Computed values

Calculations on orthorhombic CeHf₂N₄ (Pnma) with r²SCAN+rVV10 yield a total spin moment per formula unit of 0.00 μB. Calculations on tetragonal NaBeSb (P4/nmm) with DFT-r2SCAN yield a total spin moment per formula unit of 0.00 μB. Calculations on tetragonal LiMnN (P4/mmm) with DFT-r2SCAN yield a total spin moment per formula unit of 0.00 μB. Calculations on trigonal MgC (P-3m1) with r²SCAN+rVV10 yield a total spin moment per formula unit of 0.00 μB. With DFT-r2SCAN, we obtain for tetragonal GeAs₂ (P-42₁m) a total spin moment per formula unit of 0.00 μB. Calculations on LaMnO3 (C2/c) with r²SCAN+U yield a total spin moment per formula unit of 4.0 μB. With DFT-r2SCAN, we obtain for rhombohedral UN (R-3m) a total spin moment per formula unit of 0.00 μB. Calculations on tetragonal Hf₂ZrPd (P4/mmm) with DFT-r2SCAN yield a total spin moment per formula unit of 0.00 μB. Calculations on monoclinic Mn₅VO₈ (C2/m) with r²SCAN+U yield a total spin moment per formula unit of 4.00 μB. Calculations on hexagonal Ti₇S₆ (P6₃/mmc) with r²SCAN+D4 yield a total spin moment per formula unit of 0.00 μB. Calculations on Mg4B4O (P-3m1) with DFT-r2SCAN yield a total spin moment per formula unit of 0.00 μB. Calculations on monoclinic AgMnF₄ (P2₁/c) with r²SCAN+U (remark: the magnetic order is undecided) yield a total spin moment per formula unit of 4.00 μB. Calculations on CdI2-type TiCl₂ (P-3m1) with B3LYP (remark: it relaxed far from the starting structure; in its own antiferromagnetic order) yield a total spin moment per formula unit of 0.00 μB. Calculations on monoclinic Au₂CrInO₄ (C2/m) with DFT-PBEsol (remark: not the ground state) yield a total spin moment per formula unit of 0.00 μB. With DFT-r2SCAN, we obtain for tetragonal LaMn₂Si₂ (I4/mmm) (remark: other calculations of this phase find no net moment) a total spin moment per formula unit of 4.48 μB. With DFT-r2SCAN, we obtain for tetragonal CrRu₄Al₃ (I4/mmm) a total spin moment per formula unit of 0.00 μB. Calculations on AuFeSe2 (Amm2) with DFT-HSE06 (remark: another spin order may be lower) yield a total spin moment per formula unit of 3.31 μB. With r²SCANh, we obtain for Sr2LuSbO6 (Fm-3m) a total spin moment per formula unit of 0.00 μB. With r²SCAN+SOC, we obtain for orthorhombic CeGa (Cmcm) a total spin moment per formula unit of 1.15 μB. Calculations on tetragonal CdZnSe₂ (I-42d) with DFT-r2SCAN yield a total spin moment per formula unit of 0.00 μB. With r²SCAN+rVV10, we obtain for monoclinic InSbO₃ (P2₁) a total spin moment per formula unit of 0.00 μB. Calculations on tetragonal Pd₅HgAs (P4/mmm) with DFT-r2SCAN yield a total spin moment per formula unit of 0.00 μB. With DFT-r2SCAN, we obtain for YZrWOs3 (P63mc) a total spin moment per formula unit of 0.00 μB. Calculations on orthorhombic Pd₂Co₅NiGe₄ (Fmm2) with DFT-PBEsol (remark: another spin order may be lower) yield a total spin moment per formula unit of 3.91 μB.